compound	symmetry	system	method	remark	result
TiMg3SrN4	I4_1/a, #88	Al_Mg defect, Wyckoff site 16f, x = 0.02, y = 0.41, z = 0.06	r²SCAN with HSE06 band edges	-	emission width at 300 K (hole capture at charge 0) 0.50 eV
MgK2H4	I4/mmm, #139	Sc_Mg defect	r²SCAN with HSE06 band edges	-	emission width at 300 K (hole capture at charge 0) 0.76 eV
8H-ZnS	P6_3mc, #186	Cu_Zn defect, 2b site (1/3, 2/3, 0.12)	r²SCAN with HSE06 band edges	-	emission width at 300 K (electron capture at charge 0) 0.27 eV
ZnMg5O6	C2/m, #12	V_Zn defect	r²SCAN with HSE06 band edges	further charges may be stable	emission width at 300 K (electron capture at charge -1) 0.72 eV
Bi4KF13	I-4, #82	V_K defect	r²SCAN with HSE06 band edges	further charges may be stable	emission width at 300 K (electron capture at charge 0) 0.98 eV
Ge4SeS3	P-1, #2	V_S defect, Wyckoff site 2i, x = 0.3, y = 0.81, z = 0.85	r²SCAN+rVV10 with HSE06 band edges	further charges may be stable	emission width at 300 K (electron capture at charge -1) 0.27 eV
GaBi3S6	Cmc2_1, #36	Bi_Ga defect	r²SCAN+rVV10 with HSE06 band edges	further charges may be stable	emission width at 300 K (electron capture at charge +1) 0.34 eV
Y6TeO12	R-3, #148	Sb_Te defect	r²SCAN with HSE06 band edges	further charges may be stable	emission width at 300 K (electron capture at charge 0) 0.68 eV
SnPt2S6	C2/m, #12	N_S defect, Wyckoff site 4i, x = 0.33, y = 0, z = 0.9	r²SCAN+rVV10 with HSE06 band edges	-	emission width at 300 K (hole capture at charge -1) 0.33 eV
AsS2	P2_1, #4	Br_S defect, at (0.32, 0.51, 0.44), Wyckoff 2a	r²SCAN+rVV10 with HSE06 band edges	-	emission width at 300 K (electron capture at charge 0) 0.42 eV
chalcopyrite MgSiAs2	-	As_i defect	r²SCAN with HSE06 band edges	-	emission width at 300 K (hole capture at charge -1) 0.28 eV
CdCuAgSiTe4	I-4, #82	In_Cd defect	r²SCAN+rVV10 with HSE06 band edges	-	emission width at 300 K (hole capture at charge 0) 0.25 eV
Mg2Si2AsP3	C2, #5	vanadium incorporated on the Mg sublattice	r²SCAN with HSE06 band edges	-	emission width at 300 K (hole capture at charge 0) 0.28 eV
Sr4SeS3	C2/m, #12	V_Sr defect, Wyckoff site 4i, x = 0.37, y = 0, z = 0.13	r²SCAN+rVV10 with HSE06 band edges	-	emission width at 300 K (electron capture at charge -1) 0.38 eV
MgSeO4	Cmcm, #63	Li_Mg defect	r²SCAN with HSE06 band edges	further charges may be stable	emission width at 300 K (electron capture at charge 0) 0.78 eV
HgP2	P43212	Se on P's site, site 8b at 0.02 0.02 0.63	r²SCAN with HSE06 band edges	-	emission width at 300 K (hole capture at charge -1) 0.36 eV
Ruddlesden-Popper Ba2ZrO4	I4/mmm	interstitial Zr	r²SCAN with HSE06 band edges	further charges may be stable	emission width at 300 K (hole capture at charge +3) 0.70 eV
PdGeS3	C2/m	S on Ge's site	r²SCAN+rVV10 with HSE06 band edges	further charges may be stable	emission width at 300 K (electron capture at charge +1) 0.25 eV
wurtzite BeO	P63mc	Cl on O's site	r²SCAN with HSE06 band edges	-	emission width at 300 K (hole capture at charge 0) 1.24 eV
Ba8Al10O41B12	P-1, #2	O_i defect	r²SCAN with HSE06 band edges	-	emission width at 300 K (hole capture at charge -2) 0.70 eV
Cu3P4S3Br3	Pnma, #62	Se_Br defect, 8d site (0.2, 0.05, 0.84)	r²SCAN with HSE06 band edges	further charges may be stable	emission width at 300 K (electron capture at charge 0) 0.26 eV
ZnSr2P2	Cmc2_1, #36	V_Sr defect, at (0, 0.03, 0), Wyckoff 4a	r²SCAN+rVV10 with HSE06 band edges	-	emission width at 300 K (electron capture at charge +2) 0.28 eV
GaAlN2	Pmc21	N vacancy, site 2b at 0.5 0.34 0.87	r²SCAN with HSE06 band edges	further charges may be stable	emission width at 300 K (electron capture at charge +2) 0.60 eV
LaKS2	R-3m, #166	P_S defect	r²SCAN+rVV10 with HSE06 band edges	-	emission width at 300 K (electron capture at charge 0) 0.39 eV